| Crystal | Space group | Theory | Theoretical bandgap [eV] | experiment |
|---|---|---|---|---|
| ZB gallium arsenide | - | GW (G0W0 from r2SCAN) | 1.4 | band gap = 1.43 eV (zincblende) |
| hexagonal barium bromide | P-6, #174 | r2SCAN+rVV10 | 4.3 | - |
| rhombohedral Cd5STe4 | R3m, #160 | DFT-LDA | 0.3 | - |
| cubic Sc3AlH | Pm-3m, #221 | r2SCAN meta-GGA | 0.0 | - |